First-principles data

* CdSr₂Cl₄F₂ (P-4m2): rev-vdW-DF2 net magnetic moment 0.00 μB per formula unit
* ZnMnO₂ (P1): HSE06 total spin moment 0.00 μB/formula unit
* AgMnP₂O₈ (C2/m): r2SCAN+U net moment 0.00 μB/formula unit
* NiZnO₂ (R-3m): r2SCAN+U total spin moment per formula unit 0.00 μB
* K3CrCl5 (C2/c): r2SCAN+U+rVV10 (remark: the magnetic order is undecided) net magnetic moment 4.00 μB/formula unit
* ScZn₂O₂N (Cmcm): HSE06+D3 total magnetic moment 0.00 μB per formula unit
* Mn₃Ge (R-3m): r2SCAN+rVV10 (remark: another spin order may be lower) net moment 9.28 μB/formula unit
* ZnCu₃O₄ (P-43n): r2SCAN net magnetic moment 0.00 μB/formula unit
* Ti₅Co₄Nb (P4/mmm): PBEsol total magnetic moment per formula unit 1.94 μB
* LaNiAl3 (I4mm): r2SCAN magnetic moment per formula unit 0.00 μB
* PtIrB (Fdd2): r2SCAN total spin moment per formula unit 0.00 μB
* Ga₃Mg₃N₅ (P2/m): HSE06 total spin moment per formula unit 0.00 μB
* MgMnO2 (C2/c): PBE+U magnetic moment per formula unit 0.00 μB
* Rb2GdScO4 (P2/c): r2SCAN magnetic moment per formula unit 0.00 μB
* Ti₃ON₃ (I-43m): r2SCAN magnetic moment 0.00 μB per formula unit
* Ni₅V (P4/mmm): r2SCAN (remark: another spin order may be lower) magnetic moment 2.93 μB/formula unit